Sr2AuAs [R-3m, #166] / rMS-RPBEl / unit-cell volume (hexagonal axes, 12 atoms): 411.5 Å³ / volume per atom: 34.30 Å³
NpRh4As3 [P4/mmm, #123] / DFT (PBE) / unit-cell volume (Z = 1): 137.8 Å³
cubic CaGeO3 perovskite [Pm-3m] / optB88-vdW / unit-cell volume (Z = 1): 53.77 Å³
Rh3P2 [P-4m2] / DFT (PBEsol) / unit-cell volume (5 atoms): 68.20 Å³ / volume per atom: 13.64 Å³
cubic perovskite caesium calcium bromide / DFT (PBEsol) / unit-cell volume (Z = 1): 179.9 Å³ / volume per atom: 35.98 Å³
Nb2CoAl3 [R-3m] / N12 / unit-cell volume (hexagonal axes): 258.0 Å³ / number of atoms in the cell: 18
GePoTe [P21/m] / rev-vdW-DF2 / unit-cell volume: 180.1 Å³ / number of formula units Z: 2
Ta3W6Mo2 [C2/m, #12] / DFT (PBEsol) / unit-cell volume (Z = 2): 353.2 Å³
Mg31Ru32GeP32 [Cm, #8] / r2SCAN meta-GGA / unit-cell volume (192 atoms): 2799 Å³ / volume per atom: 14.58 Å³
beta-mercuric sulfide [F-43m, #216] / r²SCAN+rVV10 / unit-cell volume (Z = 4): 206.4 Å³
La3Al4Ge2 [C2/m, #12] / HSEsol / unit-cell volume: 422.6 Å³ / number of atoms in the cell: 18
Y2HfNb [Pmm2, #25] / DFT (PBEsol) / unit-cell volume: 96.62 Å³ / number of atoms in the cell: 4
Ti(TeO3)2 [P21, #4] / r²SCAN+rVV10 / unit-cell volume: 250.9 Å³ / number of formula units Z: 2
CsMgAuS2 [Cmme] / AM05 / unit-cell volume (Z = 4): 544.2 Å³ / volume per atom: 27.21 Å³
rock-salt PbTe [Fm-3m] / revPBE / unit-cell volume: 289.5 Å³ / number of atoms in the cell: 8
NaCO2 [P21/c, #14] / DFT (PBEsol) / unit-cell volume: 189.6 Å³ / number of formula units Z: 4 / volume per atom: 11.85 Å³